Within r²SCAN, WCaSrBaO6 (Cm, monoclinic) is found to have an electron density-of-states effective mass of 1.9 m_0, a conduction band effective density of states N_c at 300 K of 6.4e+19 cm⁻³, an energy distance from the lowest conduction band to the next of 0.69 eV, a hole effective mass of 3.8 m_0, a density of states effective mass of holes of 7.1 m_0 and a valence-band effective DOS at 300 K of 4.7e+20 cm⁻³.